* hexagonal La3Ni2PtSn3 in P-62m: r²SCAN electrons per atom (filled shells, La 5d) 2.3, band centre from the Fermi level (filled shells, La 5d) -2.48 eV, electrons per atom (filled shells, La 4f) 0.2, band centre from the Fermi level (filled shells, La 4f) -1.74 eV, electrons per atom (filled shells, Ni 3d) 8.9, band centre from the Fermi level (filled shells, Ni 3d) -1.83 eV
* monoclinic MgCu2SiSeTe3 in Cm: PET-MAD-S 1.6 (machine-learned potential) lowest optical phonon at the zone centre (negative if imaginary) 54.78 cm⁻¹